First-principles data

- NaCa2InCl8 in P2/m: r2SCAN+rVV10 unit cell volume 312.8 Å³, number of atoms in the cell 12
- W2Ti2Si3Ge in Pm: PET-OMat-S (machine-learned potential) unit-cell volume 122.6 Å³, number of formula units Z 1